First-principles data

Task: estimate the r²SCAN+U result for Bi17W3O33 [P1].
Answer: net spin moment 0.02 μB/atom